Calculated properties

r2SCAN+rVV10 run on tetragonal MnGa(001)/tetragonal NaMgAs(001) stack finished: d_min (film–substrate) = 2.94 Å
r2SCAN+rVV10 run on Fr2RbTaPo4 (I-42m, no. 121) (remark: One compound that might be among its lowest competing phases, Ta21Po13 (structure by analogy, space group P6mm, with 136 atoms in its primitive cell), went uncalculated, so the energy above the hull may be too low) finished: energy above the ground-state hull = 27 meV atom⁻¹